First-principles data

According to r2SCAN, Ag4GeO5 (space group I4) has an electric field gradient (EFG) Vzz at silver nuclei of 4.11 ×10²¹ V/m², a quadrupole asymmetry parameter for silver of 0.86, an electric field gradient (EFG) Vzz at germanium nuclei of 4.66 ×10²¹ V/m², a quadrupole asymmetry parameter for germanium of 0.00, a magnitude of the Ge quadrupole coupling constant of 22.1 MHz and a highest Ge NQR frequency of 3.68 MHz.
At the r2SCAN level, Ca2Cu3O5 (space group Cmmm) shows an electric field gradient (EFG) Vzz at calcium nuclei of -1.00 ×10²¹ V/m², a quadrupole asymmetry parameter for calcium of 0.32, a magnitude of the Ca quadrupole coupling constant of 0.990 MHz and a highest Ca NQR frequency of 0.210 MHz.